Computed values

Mg₂(PO₄)Cl (space group Pna2₁)
functional: r2SCAN meta-GGA
conduction-band density-of-states effective mass: 0.43 mₑ
CB effective density of states at 300 K: 7.1e+18 cm⁻³
energy difference between the first and second conduction bands: 1.27 eV
hole effective mass: 23 mₑ
mh* (DOS): 23 mₑ
effective valence band density of states (300 K): 2.8e+21 cm⁻³

alpha-K₂Te₂
functional: r2SCAN+rVV10
conduction-band density-of-states effective mass: 1.2 mₑ
CB effective density of states at 300 K: 3.3e+19 cm⁻³
energy difference between the first and second conduction bands: 0.02 eV
hole effective mass: 1.2 mₑ
mh* (DOS): 2.1 mₑ
effective valence band density of states (300 K): 7.6e+19 cm⁻³

Rb6H5Cl (space group C2/m)
functional: r2SCAN+rVV10
conduction-band density-of-states effective mass: 2.0 mₑ
CB effective density of states at 300 K: 6.9e+19 cm⁻³
energy difference between the first and second conduction bands: 0.38 eV
hole effective mass: 2.2 mₑ
mh* (DOS): 3.2 mₑ
effective valence band density of states (300 K): 1.5e+20 cm⁻³

C₅H₄ClN₃O₂ (space group Pnma)
functional: r2SCAN+rVV10
conduction-band density-of-states effective mass: 7.0 mₑ
CB effective density of states at 300 K: 4.7e+20 cm⁻³
energy difference between the first and second conduction bands: 0.00 eV
hole effective mass: 10 mₑ
mh* (DOS): 17 mₑ
effective valence band density of states (300 K): 1.7e+21 cm⁻³

RhVO₄ (space group I4₁md)
functional: r2SCAN meta-GGA
conduction-band density-of-states effective mass: 2.6 mₑ
CB effective density of states at 300 K: 1.1e+20 cm⁻³
energy difference between the first and second conduction bands: 0.10 eV
hole effective mass: 1.2 mₑ
mh* (DOS): 1.9 mₑ
effective valence band density of states (300 K): 6.5e+19 cm⁻³

K₂CeCu₂S₄ (space group C2/m)
functional: r2SCAN meta-GGA
conduction-band density-of-states effective mass: 23 mₑ
CB effective density of states at 300 K: 2.8e+21 cm⁻³
energy difference between the first and second conduction bands: 0.00 eV
hole effective mass: 1.6 mₑ
mh* (DOS): 5.0 mₑ
effective valence band density of states (300 K): 2.8e+20 cm⁻³

ZnB₂O₄ (space group C2/c)
functional: r2SCAN meta-GGA
conduction-band density-of-states effective mass: 0.61 mₑ
CB effective density of states at 300 K: 1.2e+19 cm⁻³
energy difference between the first and second conduction bands: 1.28 eV
hole effective mass: 2.0 mₑ
mh* (DOS): 5.7 mₑ
effective valence band density of states (300 K): 3.4e+20 cm⁻³

RbTaN₂ (space group I4̄2d)
functional: r2SCAN meta-GGA
conduction-band density-of-states effective mass: 1.1 mₑ
CB effective density of states at 300 K: 2.7e+19 cm⁻³
energy difference between the first and second conduction bands: 0.37 eV
hole effective mass: 0.91 mₑ
mh* (DOS): 1.6 mₑ
effective valence band density of states (300 K): 4.9e+19 cm⁻³

LiEuBS3 (space group Pnma)
functional: r2SCAN meta-GGA
conduction-band density-of-states effective mass: 0.86 mₑ
CB effective density of states at 300 K: 2e+19 cm⁻³
CB1–CB2 separation within the CBM spin channel: 0.11 eV
absolute energy difference between the majority- and minority-spin conduction band edges: 0.22 eV
mh* (DOS): 37 mₑ
effective valence band density of states (300 K): 5.7e+21 cm⁻³

Ti(NO₃)₄ (space group P2₁/c)
functional: r2SCAN+rVV10
conduction-band density-of-states effective mass: 23 mₑ
CB effective density of states at 300 K: 2.8e+21 cm⁻³
energy difference between the first and second conduction bands: 0.00 eV
hole effective mass: 23 mₑ
mh* (DOS): 19 mₑ
effective valence band density of states (300 K): 2.1e+21 cm⁻³

Cs₂GeI₂Br₂ (space group I4/mmm)
functional: r2SCAN+rVV10
conduction-band density-of-states effective mass: 0.80 mₑ
CB effective density of states at 300 K: 1.8e+19 cm⁻³
energy difference between the first and second conduction bands: 0.00 eV
hole effective mass: 0.22 mₑ
mh* (DOS): 0.71 mₑ
effective valence band density of states (300 K): 1.5e+19 cm⁻³

Ra2CuCl6 (space group P21/c)
functional: r2SCAN+rVV10
conduction-band density-of-states effective mass: 12 mₑ
CB effective density of states at 300 K: 1.1e+21 cm⁻³
CB1–CB2 separation within the CBM spin channel: 0.00 eV
absolute energy difference between the majority- and minority-spin conduction band edges: 3.82 eV
hole effective mass: 14 mₑ
mh* (DOS): 6.0 mₑ

SrLuSi₄N₇ (space group P6₃mc)
functional: r2SCAN meta-GGA
conduction-band density-of-states effective mass: 0.59 mₑ
CB effective density of states at 300 K: 1.1e+19 cm⁻³
energy difference between the first and second conduction bands: 0.04 eV
hole effective mass: 1.9 mₑ
mh* (DOS): 5.1 mₑ
effective valence band density of states (300 K): 2.9e+20 cm⁻³

Ca9Fe2N8 (space group C2/m)
functional: r2SCAN meta-GGA
conduction-band density-of-states effective mass: 8.7 mₑ
CB effective density of states at 300 K: 6.5e+20 cm⁻³
CB1–CB2 separation within the CBM spin channel: 0.00 eV
hole effective mass: 0.58 mₑ
mh* (DOS): 0.91 mₑ
effective valence band density of states (300 K): 2.2e+19 cm⁻³

Rb₃ZrSe₃ (space group C2/m)
functional: r2SCAN+rVV10
conduction-band density-of-states effective mass: 0.49 mₑ
CB effective density of states at 300 K: 8.7e+18 cm⁻³
energy difference between the first and second conduction bands: 0.50 eV
hole effective mass: 4.3 mₑ
mh* (DOS): 5.7 mₑ
effective valence band density of states (300 K): 3.5e+20 cm⁻³

CsPuVCl6 (space group P312)
functional: r2SCAN+U+rVV10
conduction-band density-of-states effective mass: 13 mₑ
CB effective density of states at 300 K: 1.2e+21 cm⁻³
CB1–CB2 separation within the CBM spin channel: 0.01 eV
absolute energy difference between the majority- and minority-spin conduction band edges: 1.62 eV
mh* (DOS): 22 mₑ
effective valence band density of states (300 K): 2.6e+21 cm⁻³

La₃Re₂O₉ (space group P1̄)
functional: r2SCAN meta-GGA
conduction-band density-of-states effective mass: 4.6 mₑ
CB effective density of states at 300 K: 2.5e+20 cm⁻³
energy difference between the first and second conduction bands: 0.25 eV
hole effective mass: 11 mₑ
mh* (DOS): 9.4 mₑ
effective valence band density of states (300 K): 7.2e+20 cm⁻³

SnGe₂O₆ (space group C2/c)
functional: r2SCAN meta-GGA
conduction-band density-of-states effective mass: 0.35 mₑ
CB effective density of states at 300 K: 5.1e+18 cm⁻³
energy difference between the first and second conduction bands: 2.98 eV
hole effective mass: 3.7 mₑ
mh* (DOS): 4.4 mₑ
effective valence band density of states (300 K): 2.3e+20 cm⁻³

CsAgCdF6 (space group Imma)
functional: r2SCAN meta-GGA
conduction-band density-of-states effective mass: 2.0 mₑ
CB effective density of states at 300 K: 7.2e+19 cm⁻³
energy difference between the first and second conduction bands: 0.42 eV
hole effective mass: 3.3 mₑ
mh* (DOS): 3.2 mₑ
effective valence band density of states (300 K): 1.5e+20 cm⁻³

KLi₆TaO₆ (space group R3̄m)
functional: r2SCAN meta-GGA
conduction-band density-of-states effective mass: 7.8 mₑ
CB effective density of states at 300 K: 5.5e+20 cm⁻³
energy difference between the first and second conduction bands: 0.13 eV
hole effective mass: 2.0 mₑ
mh* (DOS): 2.1 mₑ
effective valence band density of states (300 K): 7.9e+19 cm⁻³

Cs₂WO₄ (space group C2/m)
functional: r2SCAN meta-GGA
conduction-band density-of-states effective mass: 0.52 mₑ
CB effective density of states at 300 K: 9.3e+18 cm⁻³
energy difference between the first and second conduction bands: 0.27 eV
hole effective mass: 16 mₑ
mh* (DOS): 16 mₑ
effective valence band density of states (300 K): 1.6e+21 cm⁻³

C10H10Br2O2 (space group Cc)
functional: r2SCAN+rVV10
conduction-band density-of-states effective mass: 10 mₑ
CB effective density of states at 300 K: 8.1e+20 cm⁻³
energy difference between the first and second conduction bands: 0.00 eV
hole effective mass: 3.6 mₑ
mh* (DOS): 5.0 mₑ
effective valence band density of states (300 K): 2.8e+20 cm⁻³

C8H36N4O16P4 (space group P-1)
functional: r2SCAN+rVV10
conduction-band density-of-states effective mass: 0.85 mₑ
CB effective density of states at 300 K: 2e+19 cm⁻³
energy difference between the first and second conduction bands: 0.56 eV
hole effective mass: 6.4 mₑ
mh* (DOS): 6.5 mₑ
effective valence band density of states (300 K): 4.1e+20 cm⁻³

RaSr₅O₆ (space group C2/m)
functional: r2SCAN meta-GGA
conduction-band density-of-states effective mass: 0.83 mₑ
CB effective density of states at 300 K: 1.9e+19 cm⁻³
energy difference between the first and second conduction bands: 0.96 eV
hole effective mass: 1.2 mₑ
mh* (DOS): 6.3 mₑ
effective valence band density of states (300 K): 3.9e+20 cm⁻³